DFT results

r2SCAN predicts that Sc2MoFe5B2 (P4/mbm) has a volume of the unit cell of 245.6 Å³ and a number of formula units Z of 2.
PBE predicts that Cu3Au-type Zr3In has a volume of the unit cell of 89.40 Å³ and a number of formula units Z of 1.
r2SCAN gives Rb2SrV2O6 (I4/mmm) a volume of the unit cell (22 atoms) of 328.5 Å³ and a volume per atom of 14.93 Å³.
r2SCAN predicts that CsScW2O8 (P-3m1) has a volume of the unit cell (12 atoms) of 241.0 Å³ and a volume per atom of 20.08 Å³.
r2SCAN gives Mg4HgS5 (Cmc2_1) a volume of the unit cell (40 atoms) of 932.0 Å³ and a volume per atom of 23.30 Å³.
MACE-MPA-0 (machine-learned potential) gives Mn5Pd (P-3m1) a volume of the unit cell (Z = 2) of 146.5 Å³ and a volume per atom of 12.21 Å³.
r2SCAN predicts that MgZn2Se3 (Cc) has a volume of the unit cell of 573.4 Å³ and a number of atoms in the cell of 24.
PET-OMAD-S (machine-learned potential) gives Rb2NaRhF6 (Fm-3m) a volume of the unit cell (Z = 4) of 611.1 Å³.
r2SCAN+rVV10 predicts that ThRu2Si2 (I4/mmm) has a volume of the unit cell of 171.2 Å³ and a number of atoms in the cell of 10.
PBE gives L12 TiZn3 a volume of the unit cell (4 atoms) of 60.27 Å³.
PBEsol gives Sc6Sn2S (P-3m1) a volume of the unit cell of 190.7 Å³, a number of formula units Z of 1 and a volume per atom of 21.19 Å³.
SevenNet-l3i5 (machine-learned potential) predicts that Sr2AgAuPd2Si4 (C222) has a volume of the unit cell of 390.1 Å³, a number of atoms in the cell of 20 and a volume per atom of 19.50 Å³.
PBE predicts that TaMo3 (Cmmm) has a volume of the unit cell (Z = 2) of 130.8 Å³.
MACE-MPA-0 (machine-learned potential) gives cubic perovskite SrNbO3 (Pm-3m) a volume of the unit cell (5 atoms) of 67.86 Å³.
r2SCAN predicts that ThOs2B2 (I4/mmm) has a volume of the unit cell of 153.7 Å³, a number of atoms in the cell of 10 and a volume per atom of 15.37 Å³.
MACE-MPA-0 (machine-learned potential) gives Y2SnTe4 (C2/m) a volume of the unit cell of 504.9 Å³ and a number of atoms in the cell of 14.
PET-MAD-S 1.6 (machine-learned potential) predicts that Rh3S8 (R-3) has a volume of the unit cell (hexagonal axes, 33 atoms) of 549.0 Å³.
mBEEF predicts that Ba2ZnF6 (P-3m1) has a volume of the unit cell (Z = 1) of 135.2 Å³ and a volume per atom of 15.02 Å³.
r2SCAN gives Nb5Pd (P4/mmm) a volume of the unit cell of 105.3 Å³ and a number of formula units Z of 1.
r2SCAN predicts that AlO (I4/mmm) has a volume of the unit cell (8 atoms) of 101.8 Å³.
r2SCAN gives NaLi2CrO4 (I-42m) a volume of the unit cell of 179.2 Å³ and a number of atoms in the cell of 16.
PBE gives NaLi3V4O12 (C2) a volume of the unit cell (40 atoms) of 553.3 Å³ and a volume per atom of 13.83 Å³.
HSE06 gives Ti3Mo3PtAl (R3) a volume of the unit cell (hexagonal axes, Z = 3) of 369.5 Å³ and a volume per atom of 15.40 Å³.
r2SCAN predicts that HfCd (P4/mmm) has a volume of the unit cell of 41.56 Å³ and a number of formula units Z of 1.